{"compound": "Sc2WO6", "space_group": "Pbcn, no. 60", "method": "r²SCAN", "unit-cell volume (36 atoms) [Å³]": 415.1}
{"compound": "Sr2Ni2GeP", "space_group": "Pnma, no. 62", "method": "r2SCAN+rVV10", "unit-cell volume [Å³]": 506.9, "number of atoms in the cell": 24}
{"compound": "LiHg2GaTe4", "space_group": "I-42m, no. 121", "method": "MACE-MPA-0 (machine-learned potential)", "unit-cell volume (16 atoms) [Å³]": 545.1, "volume per atom [Å³]": 34.07}
{"compound": "LiCuO2", "space_group": "R-3m, no. 166", "method": "HSE06", "unit-cell volume (hexagonal axes, Z = 3) [Å³]": 102.0}
{"compound": "La3ScGe3", "space_group": "P-6m2, no. 187", "method": "PET-OMAD-S (machine-learned potential)", "remark": "doubtful: it relaxed to a cell whose proportions differ from the given one's by over 8%", "unit-cell volume [Å³]": 188.8, "number of formula units Z": 1}
{"compound": "IrRhPt6", "space_group": "P-6m2, no. 187", "method": "r²SCAN", "unit-cell volume (Z = 1) [Å³]": 120.4}
{"compound": "CaMg5Al2", "space_group": "C2/m", "method": "r²SCAN", "unit-cell volume [Å³]": 370.1, "number of atoms in the cell": 16, "volume per atom [Å³]": 23.13}
{"compound": "In4Se3", "space_group": "R-3m, no. 166", "method": "HSE06", "unit-cell volume (hexagonal axes, Z = 3) [Å³]": 556.6}
{"compound": "CaFeO4", "space_group": "I41/a, no. 88", "method": "r²SCAN", "unit-cell volume [Å³]": 293.8, "number of atoms in the cell": 24}
{"compound": "Y3Sc2GaN6", "space_group": "P2/m, no. 10", "method": "r²SCAN", "unit-cell volume (Z = 1) [Å³]": 156.1}
{"compound": "SrMg7Hg8Zn16Se32", "space_group": "P-42m", "method": "HSEsol", "unit-cell volume (Z = 1) [Å³]": 1603}
{"compound": "Rb2TiTe3O12", "space_group": "R-3m", "method": "r²SCAN", "unit-cell volume (hexagonal axes) [Å³]": 779.8, "number of formula units Z": 3}
{"compound": "Rb2MnU3O12", "space_group": "R-3m", "method": "r2SCAN+U", "unit-cell volume (hexagonal axes, Z = 3) [Å³]": 927.7}
{"compound": "PrGaTe2", "space_group": "P21/m", "method": "r²SCAN", "unit-cell volume [Å³]": 233.8, "number of formula units Z": 2}
{"compound": "VCrB2", "space_group": "Amm2, no. 38", "method": "r²SCAN", "unit-cell volume (Z = 2) [Å³]": 68.64}
{"compound": "Mn3B4", "space_group": "Immm, no. 71", "method": "r2SCAN+rVV10", "unit-cell volume [Å³]": 113.1, "number of formula units Z": 2}
{"compound": "K2SrCdSb2", "space_group": "Pmc21, no. 26", "method": "PET-MAD-S 1.6 (machine-learned potential)", "unit-cell volume (Z = 2) [Å³]": 403.0}
{"compound": "Sc2Au2Tl", "space_group": "P4/mbm, no. 127", "method": "r2SCAN+rVV10", "unit-cell volume [Å³]": 202.5, "number of atoms in the cell": 10, "volume per atom [Å³]": 20.25}
{"compound": "CsAu2Cl3", "space_group": "Cmcm", "method": "PET-OMat-S (machine-learned potential)", "unit-cell volume (Z = 4) [Å³]": 808.4, "volume per atom [Å³]": 33.68}
{"compound": "Ga2Sn2S5", "space_group": "Pna21, no. 33", "method": "r²SCAN", "unit-cell volume (Z = 4) [Å³]": 871.9, "volume per atom [Å³]": 24.22}
{"compound": "LiBa8Al12AsO24", "space_group": "P-43m, no. 215", "method": "r2SCANh", "unit-cell volume (46 atoms) [Å³]": 891.0}
{"compound": "FeSbAs", "space_group": "Pmn21, no. 31", "method": "PBE", "unit-cell volume [Å³]": 106.2, "number of formula units Z": 2}
{"compound": "CoSb6Te2", "space_group": "P-62m, no. 189", "method": "PBEsol", "unit-cell volume (9 atoms) [Å³]": 230.5}
{"compound": "HgIrF6", "space_group": "R-3", "method": "r²SCAN", "unit-cell volume (hexagonal axes) [Å³]": 343.0, "number of atoms in the cell": 24}